{"compound": "cubic Ra2CoReO6", "space_group": "Fm-3m, #225", "method": "r2SCAN+U", "V_zz(Ra) [×10²¹ V/m²]": -4.88, "quadrupole asymmetry parameter for radium": 0.00, "V_zz(Co) [×10²¹ V/m²]": 8.11, "quadrupole asymmetry parameter for cobalt": 0.00, "size of the Co NMR quadrupolar coupling C_Q [MHz]": 82.4, "Co NQR frequency ν_NQR (highest line) [MHz]": 17.6}
{"compound": "orthorhombic LaInGaSn", "space_group": "Pmmm, #47", "method": "r2SCAN meta-GGA", "V_zz(La) [×10²¹ V/m²]": 3.18, "quadrupole asymmetry parameter for lanthanum": 0.16, "size of the La NMR quadrupolar coupling C_Q [MHz]": 15.9, "La NQR frequency ν_NQR (highest line) [MHz]": 3.39, "V_zz(In) [×10²¹ V/m²]": 8.72, "quadrupole asymmetry parameter for indium": 0.34}
{"compound": "tetragonal Ti2WGa", "space_group": "P4/mmm, #123", "method": "r2SCAN meta-GGA", "V_zz(Ga) [×10²¹ V/m²]": -3.87, "quadrupole asymmetry parameter for gallium": 0.00, "size of the Ga NMR quadrupolar coupling C_Q [MHz]": 16.0, "Ga NQR frequency ν_NQR (highest line) [MHz]": 8.00}
{"compound": "orthorhombic BaSrAg4", "space_group": "Immm, #71", "method": "r2SCAN meta-GGA", "V_zz(Ba) [×10²¹ V/m²]": -1.27, "quadrupole asymmetry parameter for barium": 0.29, "size of the Ba NMR quadrupolar coupling C_Q [MHz]": 7.25, "Ba NQR frequency ν_NQR (highest line) [MHz]": 3.68, "V_zz(Sr) [×10²¹ V/m²]": 0.41, "quadrupole asymmetry parameter for strontium": 0.72}
{"compound": "tetragonal LiAcOI2", "space_group": "P4/nmm, #129", "method": "r2SCAN+rVV10", "V_zz(Li) [×10²¹ V/m²]": 0.00, "V_zz(Ac) [×10²¹ V/m²]": 24.5, "quadrupole asymmetry parameter for actinium": 0.00, "V_zz(O) [×10²¹ V/m²]": 0.45, "quadrupole asymmetry parameter for oxygen": 0.00, "size of the O NMR quadrupolar coupling C_Q [MHz]": 0.279}
{"compound": "cubic Ba6Bi2NS", "space_group": "Fm-3m, #225", "method": "r2SCAN+rVV10", "V_zz(S) [×10²¹ V/m²]": 0.00}
{"compound": "cubic PuGe3", "space_group": "Pm-3m, #221", "method": "r2SCAN meta-GGA", "V_zz(Ge) [×10²¹ V/m²]": 13.6, "quadrupole asymmetry parameter for germanium": 0.04, "size of the Ge NMR quadrupolar coupling C_Q [MHz]": 64.6, "Ge NQR frequency ν_NQR (highest line) [MHz]": 10.8}
{"compound": "orthorhombic Ti6Fe5Co", "space_group": "Cmmm, #65", "method": "r2SCAN meta-GGA", "V_zz(Co) [×10²¹ V/m²]": 0.33, "quadrupole asymmetry parameter for cobalt": 0.43, "size of the Co NMR quadrupolar coupling C_Q [MHz]": 3.30, "Co NQR frequency ν_NQR (highest line) [MHz]": 0.695}
{"compound": "elpasolite K2NaCuF6", "method": "r2SCAN meta-GGA", "V_zz(K) [×10²¹ V/m²]": 0.00, "V_zz(Na) [×10²¹ V/m²]": 0.00, "V_zz(Cu) [×10²¹ V/m²]": -0.015, "quadrupole asymmetry parameter for copper": 0.00, "size of the Cu NMR quadrupolar coupling C_Q [MHz]": 0.082, "Cu NQR frequency ν_NQR (highest line) [MHz]": 0.041}
{"compound": "CaLaMnMoO6", "space_group": "Pc", "method": "r2SCAN+U", "V_zz(Mo) [×10²¹ V/m²]": 6.98, "quadrupole asymmetry parameter for molybdenum": 0.36, "size of the Mo NMR quadrupolar coupling C_Q [MHz]": 3.71, "Mo NQR frequency ν_NQR (highest line) [MHz]": 1.09}
{"compound": "tetragonal YAgPo2", "space_group": "P-421m, #113", "method": "r2SCAN+rVV10", "V_zz(Y) [×10²¹ V/m²]": -1.60, "quadrupole asymmetry parameter for yttrium": 0.49, "V_zz(Ag) [×10²¹ V/m²]": 3.69, "quadrupole asymmetry parameter for silver": 0.00, "V_zz(Po) [×10²¹ V/m²]": -28.9, "quadrupole asymmetry parameter for polonium": 1}
{"compound": "orthorhombic MgRhSb", "space_group": "Pnma, #62", "method": "r2SCAN meta-GGA", "V_zz(Mg) [×10²¹ V/m²]": -1.54, "quadrupole asymmetry parameter for magnesium": 0.70, "size of the Mg NMR quadrupolar coupling C_Q [MHz]": 7.39, "Mg NQR frequency ν_NQR (highest line) [MHz]": 2.06, "V_zz(Rh) [×10²¹ V/m²]": 6.46, "quadrupole asymmetry parameter for rhodium": 0.53}
{"compound": "tetragonal Sr2ZnIn4Ga3", "space_group": "P-4m2, #115", "method": "r2SCAN meta-GGA", "V_zz(Sr) [×10²¹ V/m²]": 1.89, "quadrupole asymmetry parameter for strontium": 0.60, "size of the Sr NMR quadrupolar coupling C_Q [MHz]": 14.0, "Sr NQR frequency ν_NQR (highest line) [MHz]": 2.26, "V_zz(Zn) [×10²¹ V/m²]": -4.33, "quadrupole asymmetry parameter for zinc": 0.00}
{"compound": "trigonal LiPbNpCl6", "space_group": "P-31c, #163", "method": "r2SCAN+U", "V_zz(Li) [×10²¹ V/m²]": -0.022, "quadrupole asymmetry parameter for lithium": 0.00, "size of the Li NMR quadrupolar coupling C_Q [MHz]": 0.022, "Li NQR frequency ν_NQR (highest line) [MHz]": 0.011, "V_zz(Pb) [×10²¹ V/m²]": -0.32, "quadrupole asymmetry parameter for lead": 0.00}
{"compound": "monoclinic KNa3RuO5", "space_group": "C2/m, #12", "method": "r2SCAN meta-GGA", "V_zz(K) [×10²¹ V/m²]": 2.12, "quadrupole asymmetry parameter for potassium": 0.67, "size of the K NMR quadrupolar coupling C_Q [MHz]": 3.09, "K NQR frequency ν_NQR (highest line) [MHz]": 1.65, "V_zz(Ru) [×10²¹ V/m²]": -29.1, "quadrupole asymmetry parameter for ruthenium": 0.06}
{"compound": "Rb3GdP2S8", "space_group": "P21", "method": "r2SCAN+rVV10", "V_zz(Gd) [×10²¹ V/m²]": -10.0, "quadrupole asymmetry parameter for gadolinium": 0.08, "size of the Gd NMR quadrupolar coupling C_Q [MHz]": 308, "Gd NQR frequency ν_NQR (highest line) [MHz]": 154}
{"compound": "orthorhombic VNiPt", "space_group": "Imm2, #44", "method": "r2SCAN meta-GGA", "V_zz(V) [×10²¹ V/m²]": 0.30, "quadrupole asymmetry parameter for vanadium": 0.74, "size of the V NMR quadrupolar coupling C_Q [MHz]": 0.379, "V NQR frequency ν_NQR (highest line) [MHz]": 0.076, "V_zz(Ni) [×10²¹ V/m²]": 2.43, "quadrupole asymmetry parameter for nickel": 0.75}
{"compound": "RaYCuFeO5", "space_group": "P4mm", "method": "r2SCAN+U", "V_zz(Ra) [×10²¹ V/m²]": 21.6, "quadrupole asymmetry parameter for radium": 0.00, "V_zz(Y) [×10²¹ V/m²]": -1.03, "quadrupole asymmetry parameter for yttrium": 0.00, "V_zz(Cu) [×10²¹ V/m²]": -7.64, "quadrupole asymmetry parameter for copper": 0.00}
{"compound": "TiNbGe2Sb2", "space_group": "P4mm", "method": "r2SCAN meta-GGA", "V_zz(Ti) [×10²¹ V/m²]": -2.30, "quadrupole asymmetry parameter for titanium": 0.00, "size of the Ti NMR quadrupolar coupling C_Q [MHz]": 13.7, "Ti NQR frequency ν_NQR (highest line) [MHz]": 2.94, "V_zz(Nb) [×10²¹ V/m²]": -5.30, "quadrupole asymmetry parameter for niobium": 0.00}
{"compound": "tetragonal Cs4PaO5", "space_group": "I4, #79", "method": "r2SCAN+rVV10", "V_zz(Cs) [×10²¹ V/m²]": 11.2, "quadrupole asymmetry parameter for cesium": 0.78, "size of the Cs NMR quadrupolar coupling C_Q [MHz]": 0.932, "Cs NQR frequency ν_NQR (highest line) [MHz]": 0.187}
{"compound": "orthorhombic Hf4NiRu3", "space_group": "Pmmm, #47", "method": "r2SCAN meta-GGA", "V_zz(Ni) [×10²¹ V/m²]": -2.86, "quadrupole asymmetry parameter for nickel": 0.06, "size of the Ni NMR quadrupolar coupling C_Q [MHz]": 11.2, "Ni NQR frequency ν_NQR (highest line) [MHz]": 5.61}
{"compound": "hexagonal EuIn2As2", "space_group": "P63/mmc, #194", "method": "r2SCAN+rVV10", "V_zz(Eu) [×10²¹ V/m²]": 2.89, "quadrupole asymmetry parameter for europium": 0.00, "size of the Eu NMR quadrupolar coupling C_Q [MHz]": 63.0, "Eu NQR frequency ν_NQR (highest line) [MHz]": 18.9, "V_zz(In) [×10²¹ V/m²]": -10.1, "quadrupole asymmetry parameter for indium": 0.00}
{"compound": "O3-NaRhO2", "space_group": "R-3m, #166", "method": "r2SCAN meta-GGA", "V_zz(O) [×10²¹ V/m²]": -4.32, "quadrupole asymmetry parameter for oxygen": 0.00, "size of the O NMR quadrupolar coupling C_Q [MHz]": 2.67, "O NQR frequency ν_NQR (highest line) [MHz]": 0.802}
{"compound": "monoclinic Na2In2GeSe6", "space_group": "Cc, #9", "method": "r2SCAN+rVV10", "V_zz(Ge) [×10²¹ V/m²]": 1.36, "quadrupole asymmetry parameter for germanium": 0.80, "size of the Ge NMR quadrupolar coupling C_Q [MHz]": 6.46, "Ge NQR frequency ν_NQR (highest line) [MHz]": 1.02}